Simulation summary

We ran r²SCAN+rVV10 on HgLiS4Ta (I-4, tetragonal) and found that its energy of formation is -0.86 eV per atom. We ran r2SCAN meta-GGA on BaGe2Y (Cmcm, orthorhombic) and found that its energy of formation is -0.80 eV per atom. We ran DFT (PBEsol) on Cs2Te5 (C2/m, monoclinic) and found that its energy of formation is -0.55 eV per atom. We ran r²SCAN+rVV10 on Sn (101) deposited on LaH2 (111) and found that its work of separation is 1.48 J/m², its shortest distance across is 3.20 Å and its contact potential is 1.57 eV. When CdHLiPt2 (P4/mmm, tetragonal) is calculated with r2SCAN meta-GGA, the electrons per atom (filled shells, Pt 5d) is 9.2, the band centre from the Fermi level (filled shells, Pt 5d) is -3.15 eV, the electrons per atom (filled shells, Cd 4d) is 10, the band centre from the Fermi level (filled shells, Cd 4d) is -8.97 eV, the electrons per atom (filled shells, H 1s) is 1.1 and the band centre from the Fermi level (filled shells, H 1s) is -7.73 eV. When AlAu6Mg2Zn (P-1, triclinic) is calculated with r2SCAN meta-GGA, the absorption of a small sphere in water (400 to 700 nm) is 18 μm²/μm³ and the absorption of a small sphere in water (700 to 1350 nm) is 2.9 μm²/μm³. We ran r2SCAN meta-GGA on CrRu2 (C2/m, monoclinic) and found that its energy of formation is 0.16 eV per atom. When FeGaSc2 (P4/mmm, tetragonal) is calculated with r2SCAN meta-GGA, the electrons per atom (filled shells, Ga 4p) is 2.5 and the band centre from the Fermi level (filled shells, Ga 4p) is -2.22 eV. When okayamalite (B2Ca2O7Si) (T/K = 600) is calculated with r2SCAN meta-GGA, the cubic forces at classical thermal displacements percent of harmonic is 17, the four phonon percent of heat carrying phonons scattering is 9 and the tunnelling percent of conductivity is 22. When CsCl-type RuV (under 16 GPa) is calculated with HISS, the density of states within about 0.2 eV of the Fermi level is 1.062 states/eV per atom and the mean Fermi velocity is 4.499 10⁵ m/s. We ran r²SCAN+rVV10 with HSE06 band edges on the ScPd3 (110)/MoO3 (100) interface (remark: this method failed a lab check: a barrier's change between two metals on one substrate) and found that its electron barrier is 0.26 eV and its hole barrier is 2.95 eV. When SrLaON (Pmma) is calculated with r2SCAN meta-GGA, the highest phonon frequency is 558 cm-1, the highest longitudinal phonon frequency at gamma is 558 cm-1, the mean phonon frequency is 230 cm-1, the Debye temperature of the mean phonon frequency is 441 K, the widest phonon gap is 0 cm-1 and the zero point energy is 42.8 meV/atom.